Computed values

With DFT-r2SCAN, we obtain for tetragonal Al1 Ga2 Ti1 (I-4m2, #119) a Vzz at the Ti nucleus of -1.83 ×10²¹ V/m², an EFG asymmetry parameter η at the Ti site of 0.00, a magnitude of CQ(Ti) of 11.0 MHz, a highest Ti NQR frequency of 2.35 MHz, a Vzz at the Al nucleus of -1.10 ×10²¹ V/m² and an EFG asymmetry parameter η at the Al site of 0.00. Calculations on monoclinic Au1 P1 S1 Se2 Tl1 (C2/m, #12) with r2SCAN+rVV10 yield a Vzz at the Tl nucleus of -5.18 ×10²¹ V/m², an EFG asymmetry parameter η at the Tl site of 0.65, a Vzz at the P nucleus of -1.55 ×10²¹ V/m², an EFG asymmetry parameter η at the P site of 0.27, a Vzz at the Se nucleus of 39.3 ×10²¹ V/m² and an EFG asymmetry parameter η at the Se site of 0.97. With r2SCAN+rVV10, we obtain for triclinic C11H11CdNO5 (P-1, #2) a Vzz at the N nucleus of -7.09 ×10²¹ V/m², an EFG asymmetry parameter η at the N site of 0.11, a magnitude of CQ(N) of 3.50 MHz, a highest N NQR frequency of 2.72 MHz, a Vzz at the Cd nucleus of -5.34 ×10²¹ V/m² and an EFG asymmetry parameter η at the Cd site of 0.90. With r2SCAN+rVV10, we obtain for monoclinic Au1 Ru1 Te4 (P2/m, #10) a Vzz at the Ru nucleus of 3.54 ×10²¹ V/m², an EFG asymmetry parameter η at the Ru site of 0.64, a magnitude of CQ(Ru) of 39.4 MHz and a highest Ru NQR frequency of 11.1 MHz.